We ran DFT-PBEsol on ordered Ga0.5Al0.5As0.5P0.5 (space group P3m1) and found that its volume of the unit cell (4 atoms) is 86.00 Å³.
When PbLaFeSnO6 (space group Pc) is calculated with DFT-PBEsol (remark: not the ground state), the unit-cell volume (Z = 2) is 256.2 Å³.
When Sr2GdCu2NbO8 (space group I4/mcm) is calculated with r2SCAN+U, the volume of the conventional unit cell is 696.6 Å³ and the number of atoms in the cell is 56.
We ran PET-OMat-S (machine-learned potential) on Cu2ZnTiS2Se2 (space group C2) and found that its unit cell volume is 332.7 Å³ and its number of atoms in the cell is 16.
When PtSSe (space group P3m1) is calculated with BEEF-vdW (remark: doubtful: it relaxed to a cell whose proportions differ from the given one's by over 8%), the unit cell volume (12 atoms) is 277.1 Å³ and the volume per atom is 23.09 Å³.
We ran DFT (LDA) on carbon (space group Fd-3m) and found that its unit cell volume (8 atoms) is 44.14 Å³.
We ran PBE+D3(BJ) on MoSSe (space group P-6m2) and found that its unit cell volume is 110.8 Å³, its number of atoms in the cell is 6 and its volume per atom is 18.46 Å³.
We ran PET-MAD-S 1.6 (machine-learned potential) on lithium hexafluorogermanate (space group R3) and found that its unit-cell volume (hexagonal axes) is 286.7 Å³ and its number of atoms in the cell is 27.
We ran r2SCAN+rVV10 on LaPSe2S2 (space group Pnnm) and found that its unit cell volume is 629.5 Å³ and its number of atoms in the cell is 24.
When La12YSn2VO24 (space group R-3) is calculated with DFT-r2SCAN, the unit cell volume (hexagonal axes, 120 atoms) is 2066 Å³.
We ran DFT-r2SCAN on MoTc2Be (space group Fm-3m) and found that its unit cell volume (Z = 4) is 214.4 Å³ and its volume per atom is 13.40 Å³.
When TiSn3O8 (space group I-42m) is calculated with DFT-PBEsol, the volume of the unit cell is 264.0 Å³, the number of formula units Z is 2 and the volume per atom is 11.00 Å³.
When ordered Hg0.5Zn0.5SiBi2 (space group I-4) is calculated with DFT-HSE06, the cell volume V is 513.9 Å³, the number of atoms in the cell is 16 and the volume per atom is 32.12 Å³.
When Ga4N3As (space group P3m1) is calculated with GFN1-xTB (tight binding), the cell volume (8 atoms) is 125.2 Å³.
When K2CAs2 (space group C2/m) is calculated with DFT-r2SCAN, the cell volume V (Z = 2) is 313.8 Å³ and the volume per atom is 31.38 Å³.
We ran PET-MAD-S 1.6 (machine-learned potential) on Au8Zn2Ga (space group C2/m) and found that its volume of the unit cell (Z = 2) is 376.8 Å³.
We ran PET-OMat-S+D3(BJ) (machine-learned potential) on Zn2Ga2S5 (space group P-3m1) and found that its cell volume is 157.6 Å³ and its number of atoms in the cell is 9.
When α-nickel sulphide is calculated with HSEsol, the conventional cell volume (4 atoms) is 50.37 Å³.
When YScO3 (space group P63cm) is calculated with DFT-HSE06, the volume of the unit cell (Z = 6) is 399.3 Å³.
We ran DFT-r2SCAN on SnMo6S8 (space group R-3) and found that its conventional cell volume (hexagonal axes, 45 atoms) is 850.1 Å³.
When SiH3BrClF (space group Pnma) is calculated with r2SCAN+rVV10, the unit-cell volume is 495.0 Å³ and the number of atoms in the cell is 28.
When Sr4PdSn (space group C2/c) is calculated with DFT-r2SCAN, the unit cell volume is 917.8 Å³, the number of atoms in the cell is 24 and the volume per atom is 38.24 Å³.
We ran DFT-PBEsol on TaVNbTe6 (space group Cm) and found that its unit-cell volume (Z = 2) is 447.3 Å³ and its volume per atom is 24.85 Å³.
When SnSi2N4 (space group P21/m) is calculated with DFT-r2SCAN, the conventional cell volume is 172.1 Å³ and the number of formula units Z is 2.
When Y3Mg3RhCuAu (space group P-6) is calculated with DFT-r2SCAN, the conventional cell volume is 193.6 Å³, the number of formula units Z is 1 and the volume per atom is 21.51 Å³.
When Au2AgCd (space group P4/mmm) is calculated with PET-MAD-S 1.6 (machine-learned potential), the unit-cell volume is 72.86 Å³ and the number of formula units Z is 1.
We ran DFT-HSE06 on cadmium aluminum sulfide (space group I4/m) and found that its unit cell volume (Z = 2) is 329.5 Å³.
We ran PET-OMat-S (machine-learned potential) on Cu2GaBSe4 (space group Ama2) and found that its cell volume is 638.8 Å³, its number of atoms in the cell is 32 and its volume per atom is 19.96 Å³.
We ran DFT-r2SCAN on V9Fe4B2 (space group Cmmm) and found that its conventional cell volume (Z = 2) is 352.5 Å³.
We ran PET-OMAD-S (machine-learned potential) on GeSi7C8 (space group P3m1) and found that its conventional cell volume is 168.6 Å³ and its number of formula units Z is 1.
When Cu3Al (space group I4/mmm) is calculated with r2SCAN+rVV10, the volume of the unit cell (8 atoms) is 95.45 Å³.
When LaCoGeSi (space group P21/m) is calculated with DFT-r2SCAN, the unit cell volume (8 atoms) is 148.0 Å³.